Simulation summary

Within PBEsol+DMFT, Rh7Co intermetallic [I4/mmm, #139] is found to have an electronic specific-heat coefficient γ of 45.136 mJ/(mol K²).

Within r2SCAN, harmonic, copper gallium tin selenide (Cu3Ga3SnSe8) [P-4, #81] is found to have a ratio of the frequencies just above and just below the lowest phonon gap in r2SCAN (1 for a gapless spectrum) of 1.08, a zero-point energy (r2SCAN) of 28.0 meV per atom and a DFT (r2SCAN) vibrational entropy at T = 298 K of 555 J/(mol K).

Within r²SCAN, strontium palladium hafnium oxide (Sr2PdHfO6) [P21/c, #14] is found to have a phonon contribution to the entropy (T = 50 K) of 15 J/(mol K), a phonon contribution to the entropy (T = 100 K) of 60 J/(mol K), a phonon contribution to the entropy (T = 200 K) of 152 J/(mol K), a phonon contribution to the entropy (T = 298 K) of 225 J/(mol K), a phonon contribution to the entropy (T = 600 K) of 379 J/(mol K) and a phonon contribution to the entropy (T = 1000 K) of 501 J/(mol K).

Within r²SCAN, Zr2CuZn intermetallic [P4/mmm, #123] is found to have a hull distance of 46 meV per atom, an energy of cohesion of 4.38 eV/atom, an electronic DOS g(EF) of 1.07 per eV per atom, a Sommerfeld parameter γ from the bare DOS at EF of 10.12 mJ/(mol K²) and a mass per unit volume of 7.27 g/cm3.

Within r2SCAN+rVV10, strontium calcium lanthanum sulfide (SrCaLa2S4) [P2/m, #10] is found to have a hull distance of 63 meV per atom, an energy of cohesion of 5.53 eV/atom, an electronic DOS g(EF) of 0.41 per eV per atom, a Sommerfeld parameter γ from the bare DOS at EF of 7.68 mJ/(mol K²) and a mass per unit volume of 4.42 g/cm3.

Within r2SCAN+rVV10, Hg3Se2S [Cc] is found to have a hull distance of 32 meV per atom, an energy of cohesion of 2.00 eV/atom, an electronic DOS g(EF) of 0.006 per eV per atom, a Sommerfeld parameter γ from the bare DOS at EF of 0.090 mJ/(mol K²), a mass per unit volume of 7.88 g/cm3 and an energy of formation including the spin-orbit interaction of -0.230 eV/atom.

Within r²SCAN, Zr3Ge [P42/n] is found to have a constant-volume heat capacity at 50 K of 29.2 J/(mol K), a constant-volume heat capacity at 100 K of 66.8 J/(mol K), a constant-volume heat capacity at 200 K of 89.6 J/(mol K), a constant-volume heat capacity at 298 K of 94.8 J/(mol K), a constant-volume heat capacity at 600 K of 98.4 J/(mol K) and a constant-volume heat capacity at 1000 K of 99.2 J/(mol K).

Ti2N [P63/mmc] was studied in PBEsol+DMFT, where its electronic specific-heat coefficient γ equals 9.183 mJ/(mol K²).